TaVMn4 intermetallic (F-43m) was studied in DFT-r2SCAN, where its total spin moment equals 0.00 μB/formula unit. Cr2NiS2Se2 (C2/m) was studied in DFT-HSE06, where its net magnetic moment equals 0.00 μB/formula unit. Within BLYP, lacunar spinel V4GeSe8 (F-43m) (remark: another spin order may be lower) is found to have a magnetic moment of 4.23 μB per formula unit. Within DFT-PBEsol, HfAl2Mn3 (P4/mmm) (remark: doubtful: it relaxed to a cell whose proportions differ from the given one's by over 8%; another spin order may be lower) is found to have a magnetic moment per formula unit of 4.70 μB. MgFeGe (P4/nmm) was studied in r²SCAN+rVV10 (remark: the magnetic order is undecided), where its net magnetisation per formula unit equals 2.49 Bohr magnetons. the aluminum hafnium tantalum oxide AlHfTaO6 (P4_2nm) was studied in DFT-HSE06, where its magnetic moment per formula unit equals 0.00 μB. YVNi4 intermetallic (F-43m) was studied in DFT-r2SCAN (remark: not the ground state), where its net moment equals 2.61 μB/formula unit. Within DFT-HSE06, the potassium iron ruthenium oxide K2FeRuO6 (R3m) (remark: another spin order may be lower) is found to have a total spin moment of 2.0 μB per formula unit. Within r²SCAN+U, O5PSnV (P-1) is found to have a net magnetic moment of 0.00 μB per formula unit. tungsten monophosphide (P-6m2) was studied in DFT-PBE, where its magnetic moment equals 0.00 μB per formula unit. copper selenophosphate (I-42m) was studied in DFT-r2SCAN, where its total spin moment per formula unit equals 0.00 μB. CFMgO3Rb (P-62m) was studied in DFT-r2SCAN, where its magnetic moment equals 0.00 μB/formula unit.